Simulation summary

(10-10)-oriented La2RuIr3 surface (P63/mmc, No. 194), 4.7 Å thick; PBEsol+DMFT; linear specific heat coefficient γ 13.416 mJ/(mol K²)